Computed values

| Crystal | Space group | System | Functional | Remark | Result |
|---|---|---|---|---|---|
| β-YPS | - | Mo_Si, sublattice concentration 1/6 | B1WC | - | calculated energy gap between occupied and unoccupied states 2.906 eV; net spin magnetization integrated over the cell 2 μB; maximum atom-resolved spin moment 1.571 μB |
| manganese diphosphide | P6/mmm | - | r²SCAN+rVV10 | not the ground state | E_f 0.4 eV/atom |
| vanadium platinum gold nitride V4PtAu5N2 | P-6m2 | - | r2SCAN meta-GGA | the magnetic order is undecided | net magnetic moment μ 0.0 Bohr magnetons per atom |
| NiMnO3H | Cmc21 | - | HSE06, on the structure from r²SCAN | - | ε∞ 4.39 |
| SrCu3Ag2 | P6/mmm | - | SevenNet-0 (machine-learned potential) | without LO-TO splitting | highest-frequency Γ mode without LO–TO splitting 207 cm^-1 |
| palladium(II) selenate | C2/c | (11-1) slab, outermost layer SeO2, subsurface O, from the bulk band edges | r2SCAN meta-GGA | - | valence band maximum below the vacuum level 7.2 eV |
| Ba4GaGe3 | Pmm2 | - | r2SCAN meta-GGA | - | per-atom electron population of the occupied Ge(4s) states 1.6; germanium 4s band centre (filled states only, Fermi level at zero) -7.96 eV; per-atom electron population of the occupied Ge(4p) states 3.6; germanium 4p band centre (filled states only, Fermi level at zero) -1.87 eV |
| LaAl3O6 | C2/c | - | r2SCAN meta-GGA | - | highest lattice vibrational frequency 1016 cm^-1; ωLO,max at Γ 1016 cm^-1 |
| Sc2GeO5 | C2/c | electrons | r²SCAN + spin-orbit coupling | - | absolute Seebeck coefficient S(T = 300 K) at doping level N = 1e+18 cm⁻³ -517 uV/K; absolute Seebeck coefficient S(T = 300 K) at doping level N = 1e+19 cm⁻³ -322 uV/K; absolute Seebeck coefficient S(T = 300 K) at doping level N = 1e+20 cm⁻³ -152 uV/K |
| Ir-Cu-Sn compound IrCuSn2 | P-3m1 | - | r2SCAN meta-GGA | - | nearest-neighbour Ir–Cu distance 2.62 angstrom; nearest-neighbour Ir–Sn distance 2.69 angstrom |
| GaRhNiLaAs | P4/nmm | - | r2SCAN meta-GGA | - | interband contribution to ε2 at 0.5 eV 62; interband contribution to ε2 at 0.75 eV 35; interband contribution to ε2 at 1 eV 23; interband contribution to ε2 at 1.25 eV 16; interband contribution to ε2 at 1.5 eV 17; interband contribution to ε2 at 2 eV 15 |
| HgCu2SiTe2S2 | C2 | - | r2SCAN meta-GGA | signs depend on the cell's orientation | piezoelectric stress coefficient e34 -0.11 C/m2; piezoelectric stress coefficient e36 -0.31 C/m2 |
| silver ruthenium chloride Ag2RuCl6 | P-1 | - | HSE06 hybrid DFT | - | calculated bandgap energy 1.4 eV |
| Fe2Cu2Sr3O5S2 | I4/mmm | - | r2SCAN meta-GGA | - | bulk modulus K 105 GPa |
| lanthanum iron silicide LaFeSi3 | I4mm | - | DFT (PBEsol) | without LO-TO splitting | highest-frequency Γ mode without LO–TO splitting 396 cm^-1 |
| LiRbTeI6 | P312 | - | PBEsol+D3 | doubtful: it relaxed to a cell whose proportions differ from the given one's by over 8%; without LO-TO splitting | highest-frequency Γ mode without LO–TO splitting 283 cm^-1 |
| potassium scandium pyrophosphate | P21/c | - | r²SCAN shifted to the HSE06 gap | - | refractive index n at 9° from [100] (λ = 589 nm) 1.58; nb(589 nm) 1.60; index of refraction at 589 nm almost perpendicular to the ab-plane 1.61 |
| barium palladium tin phosphide BaPd4SnP2 | P4/mmm | neutral P_Sn, simulation box of 32 atoms | HSE06 hybrid DFT | - | D(E) averaged from about 0.4 eV below to about 0.4 eV above EF 0.453 states/eV per atom |
| La2Cu5Ge3 | Ibam | - | r2SCAN meta-GGA | - | interband contribution to ε2 at 3 eV 11; interband contribution to ε2 at 5 eV 8.3 |
| palladium platinum silicide PdPtSi | P4/nmm | - | r2SCAN meta-GGA | - | D(E) averaged from about 0.4 eV below to about 0.4 eV above EF 0.207 states/eV per atom |
| barium vanadium selenide BaVSe3 | Cmc21 | - | r²SCAN+rVV10 | - | mean net atomic charge of Ba from Bader analysis 1.51 e; mean net atomic charge of V from Bader analysis 1.40 e; mean net atomic charge of Se from Bader analysis -0.97 e |
| Zr-Zn compound Zr3Zn | Pm-3m | - | HSE06 hybrid DFT | - | D(E) averaged from about 0.2 eV below to about 0.2 eV above EF 0.716 states/eV per atom; arithmetic mean of the Voigt and Reuss shear moduli 49.25 GPa; Hill Young's modulus EH 126.1 GPa; C11 148.6 GPa; C12 69.17 GPa; C44 56.87 GPa |
| Au-Al compound AuAl | P21/m | - | r2SCAN meta-GGA | - | lightness in the CIE L*a*b* color space 81; a* (CIELAB colour) 3; CIE 1976 b* coordinate -3; chroma (C*ab) 4 |
| Mg-Co-Ru compound Mg3Co2Ru | P-3m1 | - | r2SCAN meta-GGA | - | volume per atom 15 Å3/atom |